zinc blende CdO | GGA-PBEsol | volume of the conventional unit cell (8 atoms): 128.6 Å³
orthorhombic Al3Co2Cu in No. 65 | r²SCAN | volume of the conventional unit cell (12 atoms): 141.4 Å³
orthorhombic PTa in No. 43 | r²SCAN | volume of the conventional unit cell (16 atoms): 251.6 Å³ | volume per atom: 15.73 Å³
trigonal Co2Pd in No. 164 | PET-OMat-S (machine-learned potential) | volume of the conventional unit cell (Z = 1): 37.67 Å³
tetragonal Rh2VZn in No. 123 | r²SCAN | volume of the conventional unit cell (4 atoms): 53.92 Å³ | volume per atom: 13.48 Å³
tetragonal OS2W in No. 123 | DFT-LDA | volume of the conventional unit cell (4 atoms): 80.24 Å³
rhombohedral CdS2Zn in No. 160 | optB88-vdW | volume of the conventional unit cell (hexagonal axes, 12 atoms): 278.6 Å³
trigonal PtSe6SnTi in No. 156 | r2SCAN+rVV10 | volume of the conventional unit cell: 211.4 Å³ | number of atoms in the cell: 9
Ruddlesden-Popper O4Sr2Ti | vdW-DF2 | volume of the conventional unit cell (14 atoms): 202.6 Å³ | volume per atom: 14.47 Å³
hexagonal PSbSc2 in No. 194 | GGA-PBEsol | volume of the conventional unit cell: 168.7 Å³ | number of atoms in the cell: 8
In5C3N in P63mc | BEEF-vdW | volume of the conventional unit cell (18 atoms): 314.9 Å³
LaCoSi in I41md | GGA-PBE | volume of the conventional unit cell: 242.4 Å³ | number of atoms in the cell: 12 | volume per atom: 20.20 Å³
Mg2CdZn3O6 in P3m1 | GGA-PBE | volume of the conventional unit cell: 126.6 Å³ | number of atoms in the cell: 12
tetragonal Ni2V in No. 139 | GGA-PBE | volume of the conventional unit cell (Z = 2): 69.89 Å³ | volume per atom: 11.65 Å³
monoclinic Pd3V2 in No. 11 | GGA-PBEsol | volume of the conventional unit cell (10 atoms): 138.1 Å³
hexagonal Se2TeZn3 in No. 186 | r²SCAN | volume of the conventional unit cell (12 atoms): 296.0 Å³
rhombohedral Ag3Zn in No. 166 | PET-OMat-S (machine-learned potential) | volume of the conventional unit cell (hexagonal axes): 205.8 Å³ | number of formula units Z: 3 | volume per atom: 17.15 Å³
trigonal AlAuHfNi in No. 164 | r²SCAN | volume of the conventional unit cell: 129.9 Å³ | number of atoms in the cell: 8
hexagonal Al3Lu in No. 194 | GGA-PBEsol | volume of the conventional unit cell (Z = 2): 145.2 Å³
orthorhombic BNU in No. 63 | GGA-PBE | volume of the conventional unit cell: 139.0 Å³ | number of atoms in the cell: 12
fergusonite CeNbO4 | r²SCAN | volume of the conventional unit cell: 326.9 Å³ | number of formula units Z: 4
CdI2-type HfTe2 | DFT-LDA | volume of the conventional unit cell: 82.07 Å³ | number of atoms in the cell: 3
monoclinic C5SiSn6 in No. 8 | r²SCAN | volume of the conventional unit cell: 447.3 Å³ | number of formula units Z: 2
wurtzite BP in No. 186 | TM | volume of the conventional unit cell (Z = 2): 45.87 Å³ | volume per atom: 11.47 Å³
Ga2AlN2Sb in P3m1 | SevenNet-0 (machine-learned potential) | volume of the conventional unit cell: 98.82 Å³ | number of formula units Z: 1
In4PAs2Sb in I-42m | SevenNet-l3i5 (machine-learned potential) | volume of the conventional unit cell (16 atoms): 485.0 Å³
monoclinic Al2Se4Te in No. 12 | r2SCAN+D3(BJ) | volume of the conventional unit cell: 368.0 Å³ | number of atoms in the cell: 14 | volume per atom: 26.28 Å³
Y3Pd2 in R-3 | r²SCAN | volume of the conventional unit cell (hexagonal axes, 45 atoms): 1103 Å³
1T-NbTe2 in No. 164 | GGA-PBEsol | volume of the conventional unit cell (Z = 1): 76.17 Å³
tetragonal As2Ir2Rb in No. 139 | r²SCAN | volume of the conventional unit cell: 227.6 Å³ | number of atoms in the cell: 10
orthorhombic HfNO2Y in No. 33 | r²SCAN | volume of the conventional unit cell (Z = 4): 256.8 Å³
tetragonal Li2OsSiSr in No. 129 | r²SCAN | volume of the conventional unit cell: 226.9 Å³ | number of formula units Z: 2 | volume per atom: 22.69 Å³